r2SCAN gives OsNiP (space group #62) a total magnetic moment of 0.00 μB/formula unit.
PBE gives NiPdPtCo (space group #47) (remark: another spin order may be lower) a total magnetic moment of 3.39 μB/formula unit.
PBEsol gives Ag2RuSc2 (space group #139) a total magnetic moment of 0.00 μB/formula unit.
WC predicts that Mn5S4Se (space group Cm) (remark: not the ground state) has a total magnetic moment of 24.87 μB/formula unit.
r2SCAN gives Cr6InTe8 (space group #164) a total magnetic moment of 22.72 μB/formula unit.
r2SCAN gives Pt8MoV2 (space group #12) a total magnetic moment of 0.00 μB/formula unit.
r2SCAN gives D88 pentavanadium trisilicide (remark: the magnetic order is undecided) a total magnetic moment of 1.93 μB/formula unit.
r2SCAN+rVV10 gives ScCl (scandium monochloride) (space group #166) (remark: the magnetic order is undecided) a total magnetic moment of 0.85 μB/formula unit.
vdW-DF-C09 gives Ni5PtFe2 (space group #25) (remark: another spin order may be lower) a total magnetic moment of 9.37 μB/formula unit.
r2SCAN predicts that Ga2Ni3Zr (space group #194) has a total magnetic moment of 0.00 μB/formula unit.
r2SCAN+U+rVV10 gives VSn3O5 (space group #14) a total magnetic moment of 0.00 μB/formula unit.
r2SCAN predicts that antiperovskite La3AlN (space group Pm-3m) has a total magnetic moment of 0.00 μB/formula unit.
r2SCAN gives Li6PdI8 (space group Fm-3m) a total magnetic moment of 0.00 μB/formula unit.
r2SCAN gives Hf3LiAs4 (space group #221) a total magnetic moment of 0.00 μB/formula unit.
HSE06+D3 gives PbO (lead(II) oxide) (space group #130) a total magnetic moment of 0.00 μB/formula unit.
r2SCAN+rVV10 gives MoPtAg2Te6 (space group #14) a total magnetic moment of 0.00 μB/formula unit.